| compound | symmetry | case | theory | result |
|---|---|---|---|---|
| CKNO | R3m, #160 | - | SCAN | computed bandgap 4.80 eV |
| Tl2BeSnTe4 | I-42m | - | r2SCAN+rVV10 | electron DOS effective mass 0.81 m_0; effective density of states for electrons at T = 300 K 1.8e+19 cm^-3; energy difference between the first and second conduction bands 0.61 eV; valence-band hole effective mass 0.52 m_0; valence-band density-of-states effective mass 0.99 m_0; hole effective density of states (Nv) at 300 K 2.5e+19 cm^-3 |
| Ag2InSb2Sn | R3m, #160 | - | DFT (r2SCAN) | min. optical phonon freq. at Γ (imag. as negative) 33.10 cm^-1 |
| Nb3S6Ti | P6_322, #182 | neutral vacant niobium site (Va_{Nb}), Wyckoff 2a, (x, y, z) = (0, 0, 0), Nb-rich chemical potentials | DFT (r2SCAN) | formation energy of the unrelaxed defect 4.95 eV |
| Ga5Pd5Sr2 | Pmmm, #47 | - | DFT (r2SCAN) | DOS at the Fermi level 0.43 per eV per atom |
| Cs2Mg3O4 | Ibam | - | hybrid DFT (HSE06) | E_f -2.07 eV/atom |
| Ni3OsPt4 | I4/mmm, #139 | - | PBEsol+DMFT | maximum long-time d-shell magnetic moment in the paramagnetic phase 0.357 Bohr magnetons; highest instantaneous on-site magnetic moment of the d electrons 1.070 Bohr magnetons; quasiparticle mass enhancement factor m*/mb 1.523 |
| C6H20N3O8P | P2_1, #4 | - | r2SCAN+rVV10 | average QTAIM charge of C 0.47 e; average QTAIM charge of H 0.42 e; average QTAIM charge of P 3.86 e; average QTAIM charge of O -1.39 e; average QTAIM charge of N -1.31 e |